| compound | space group | method | result |
|---|---|---|---|
| trigonal LaNiIO6 | P312 | r2SCAN meta-GGA | averaged La self-IFC 153 N/m; averaged Ni self-IFC 219 N/m; averaged I self-IFC 854 N/m; averaged O self-IFC 215 N/m |
| inverse spinel NiGa2O4 | P4122 | r2SCAN+U | averaged Ni self-IFC 243 N/m; averaged Ga self-IFC 306 N/m; averaged O self-IFC 240 N/m |
| rhombohedral Mg2MnAl3S8 | R-3m | r2SCAN meta-GGA | averaged Mg self-IFC 116 N/m; averaged Mn self-IFC 140 N/m; averaged Al self-IFC 128 N/m; averaged S self-IFC 136 N/m |
| cubic HfMo2 | Fd-3m | r2SCAN meta-GGA | averaged Hf self-IFC 158 N/m; averaged Mo self-IFC 224 N/m |
| GaSbO4 | P21/c | r2SCAN meta-GGA | averaged Ga self-IFC 255 N/m; averaged Sb self-IFC 601 N/m; averaged O self-IFC 261 N/m |
| BaMn(SO4)2 | R-3 | r2SCAN+U | averaged Ba self-IFC 78 N/m; averaged Mn self-IFC 126 N/m; averaged S self-IFC 1236 N/m; averaged O self-IFC 356 N/m |
| CsCrCl3 | C2/c | r2SCAN+U+rVV10 | averaged Cs self-IFC 25 N/m; averaged Cr self-IFC 130 N/m; averaged Cl self-IFC 65 N/m |
| monoclinic PtSnF6 | C2/m | r2SCAN+rVV10 | averaged Pt self-IFC 412 N/m; averaged Sn self-IFC 544 N/m; averaged F self-IFC 163 N/m |
| rhombohedral SmCuO2 | R-3m | r2SCAN meta-GGA | averaged Sm self-IFC 199 N/m; averaged Cu self-IFC 186 N/m; averaged O self-IFC 193 N/m |
| cubic Sr2FeH6 | Fm-3m | r2SCAN meta-GGA | averaged Sr self-IFC 95 N/m; averaged Fe self-IFC 405 N/m; averaged H self-IFC 77 N/m |
| SrVO3 | P-1 | r2SCAN+U | averaged Sr self-IFC 97 N/m; averaged V self-IFC 516 N/m; averaged O self-IFC 209 N/m |
| Ni(BF4)F | C2/c | r2SCAN+U | averaged Ni self-IFC 233 N/m; averaged B self-IFC 581 N/m; averaged F self-IFC 213 N/m |
| indium β-alumina (InAl11O17) | - | r2SCAN meta-GGA | averaged In self-IFC 26 N/m; averaged Al self-IFC 380 N/m; averaged O self-IFC 297 N/m |
| cubic CaCu3Sn4O12 | Im-3 | r2SCAN meta-GGA | averaged Ca self-IFC 70 N/m; averaged Cu self-IFC 210 N/m; averaged Sn self-IFC 421 N/m; averaged O self-IFC 216 N/m |
| BaGe4O9 | P321 | r2SCAN meta-GGA | averaged Ba self-IFC 78 N/m; averaged Ge self-IFC 539 N/m; averaged O self-IFC 284 N/m |
| trigonal LaRh2O6 | P-31m | r2SCAN meta-GGA | averaged La self-IFC 97 N/m; averaged Rh self-IFC 533 N/m; averaged O self-IFC 184 N/m |